Computed values

| crystal | space group | method | R(450 nm) [%] | R(550 nm) [%] | R(633 nm) [%] | R(650 nm) [%] |
|---|---|---|---|---|---|---|
| Al1 Ca1 Ge1 | P$\bar{6}$m2, hexagonal | DFT (r2SCAN) | 44 | 46 | 47 | 47 |
| C1 Fe1 Ni1 Y2 | P4/mmm, tetragonal | DFT (r2SCAN) | 43 | 49 | 48 | 48 |
| Al1 Cu1 La1 | P$\bar{6}$2m, hexagonal | DFT (r2SCAN) | 56 | 60 | 59 | 59 |
| V4 W1 | R$\bar{3}$m, rhombohedral | DFT (r2SCAN) | 53 | 54 | 55 | 55 |
| Sc2TiN3 | I4/mmm | DFT (r2SCAN) | 25 | 21 | 12 | 10 |
| Ni3 Sc1 | P6$_{3}$/mmc, hexagonal | DFT (r2SCAN) | 59 | 62 | 64 | 64 |
| La2 Pd12 Si7 | P$\bar{3}$, trigonal | DFT (r2SCAN) | 47 | 50 | 54 | 55 |
| As2 C3 N3 Zr8 | P$\bar{3}$m1, trigonal | DFT (r2SCAN) | 38 | 50 | 60 | 61 |
| Ag1 Te2 | Pnnm, orthorhombic | r²SCAN+rVV10 | 40 | 37 | 34 | 34 |
| MgPd6Cu | P4/mmm | DFT (r2SCAN) | 61 | 63 | 66 | 67 |
| V6O13 | C2/m | r²SCAN+U | 22 | 19 | 26 | 26 |
| Ge3 Ir2 Ti3 | P$\bar{6}$2m, hexagonal | DFT (r2SCAN) | 54 | 56 | 52 | 52 |
| Ba1 Ga1 Pt2 Sn1 | P4/nmm, tetragonal | DFT (r2SCAN) | 42 | 57 | 63 | 64 |
| BaCu2Sb3 | I4/mmm | r²SCAN+rVV10 | 45 | 53 | 53 | 55 |
| Mg3Ag4Al | I4/mmm | DFT (r2SCAN) | 77 | 68 | 58 | 57 |
| Hf1 Pd1 Sn1 | P6$_{3}$mc, hexagonal | DFT (r2SCAN) | 46 | 49 | 51 | 52 |
| Rh2GaSn | P4/mmm | DFT (r2SCAN) | 49 | 51 | 51 | 51 |
| Y5AgSi2 | I4/mcm | DFT (r2SCAN) | 38 | 47 | 50 | 52 |
| As2 Ca1 Rh1 Ru1 | I$\bar{4}$m2, tetragonal | DFT (r2SCAN) | 45 | 49 | 48 | 49 |
| Ni5Zn2GeB2 | P4/mbm | DFT (r2SCAN) | 44 | 52 | 55 | 56 |
| As1 Pd1 Sr1 | P6$_{3}$/mmc, hexagonal | DFT (r2SCAN) | 39 | 46 | 45 | 42 |
| AlB2-type MgB$_{2}$ | - | DFT (r2SCAN) | 37 | 52 | 69 | 72 |
| Pd7 Te3 | C2/m, monoclinic | DFT (r2SCAN) | 50 | 57 | 59 | 60 |
| Bi2 Sc1 Sr1 | R$\bar{3}$m, rhombohedral | r²SCAN+rVV10 | 33 | 35 | 37 | 37 |
| Sr2MgPt4Sb3 | P-4m2 | DFT (r2SCAN) | 42 | 50 | 48 | 49 |
| Au1 O1 Y3 | Cmcm, orthorhombic | DFT (r2SCAN) | 41 | 50 | 53 | 54 |
| Au4 Ca1 Y1 Zn2 | P4/mmm, tetragonal | DFT (r2SCAN) | 70 | 80 | 84 | 85 |
| O1 Rh1 Sc3 | I4/mcm, tetragonal | DFT (r2SCAN) | 48 | 40 | 37 | 38 |
| Ba1 Br5 Pt1 | C2/c, monoclinic | r²SCAN+rVV10 | 20 | 23 | 33 | 34 |
| Cu1 Eu1 Sb1 | P6$_{3}$/mmc, hexagonal | DFT (r2SCAN) | 46 | 52 | 46 | 45 |
| Al3 Hf3 Ir2 Pd1 | P$\bar{6}$2m, hexagonal | DFT (r2SCAN) | 51 | 48 | 54 | 54 |
| YRu | P63/mmc | DFT (r2SCAN) | 57 | 52 | 53 | 52 |